{"compound": "In5P4Sb", "space_group": "I-4m2", "system": "-3% biaxial strain in the (001) plane, other dimensions held", "method": "DFT-PBEsol", "lowest zone-center optical phonon frequency (negative if imaginary) [cm^-1]": 25.56}
{"compound": "hexagonal Zr2Se", "space_group": "P6_3/mmc, hexagonal", "system": "+1.5% biaxial strain parallel to (11-20), zero out-of-plane strain", "method": "GFN1-xTB (tight binding)", "remark": "doubtful: it relaxed to a cell whose proportions differ from the given one's by over 8%", "lowest zone-center optical phonon frequency (negative if imaginary) [cm^-1]": 28.25}
{"compound": "rhombohedral CaIn2SnO6", "space_group": "R3, rhombohedral", "system": "under an applied pressure of 3 GPa", "method": "PET-OMat-S (machine-learned potential)", "lowest zone-center optical phonon frequency (negative if imaginary) [cm^-1]": 127.8}
{"compound": "orthorhombic Ga", "space_group": "Cmcm, orthorhombic", "system": "under an applied pressure of 6 GPa", "method": "DFT-r2SCAN", "lowest zone-center optical phonon frequency (negative if imaginary) [cm^-1]": 61.01}
{"compound": "trigonal Mg2SiO4", "space_group": "P-3m1, trigonal", "system": "(0001) plane strained biaxially by +0.5%", "method": "DFT-PBEsol", "lowest zone-center optical phonon frequency (negative if imaginary) [cm^-1]": 147.2, "average lattice thermal conductivity at 300 K [W m-1 K-1]": 7.601, "κL (⊥ c, 300 K) [W m-1 K-1]": 5.189, "lattice thermal conductivity κL along c at 300 K [W m-1 K-1]": 12.43, "average κL at 300 K (isotopically pure) [W m-1 K-1]": 7.729, "measured": "unstrained Mg2SiO4 (forsterite, Pnma): thermal conductivity 5.12 W/(m K) (average over directions), thermal conductivity 5.12 W/(m K), thermal conductivity 3.3 W/(m K) (ceramic)"}
{"compound": "rhombohedral Cd3MgS3Se", "space_group": "R3m, rhombohedral", "method": "DFT-r2SCAN", "lowest zone-center optical phonon frequency (negative if imaginary) [cm^-1]": 50.89, "average lattice thermal conductivity at 300 K [W m-1 K-1]": 7.062, "κL (⊥ c, 300 K) [W m-1 K-1]": 6.723, "lattice thermal conductivity κL along c at 300 K [W m-1 K-1]": 7.740, "average κL at 300 K (isotopically pure) [W m-1 K-1]": 7.269}
{"compound": "trigonal VTiSiC3", "space_group": "P3m1, trigonal", "system": "under an applied pressure of 1.5 GPa", "method": "DFT-r2SCAN", "lowest zone-center optical phonon frequency (negative if imaginary) [cm^-1]": 106.6}
{"compound": "rhombohedral Bi", "space_group": "R-3m, rhombohedral", "system": "(11-20) plane strained biaxially by -0.8%", "method": "DFT-PBEsol", "lowest zone-center optical phonon frequency (negative if imaginary) [cm^-1]": 64.91}